Q: What does vdW-DF2 give for TiCaCl5 [C2/c, #15] (remark: another spin order may be lower)?
A: The net moment is 1.00 μB per formula unit.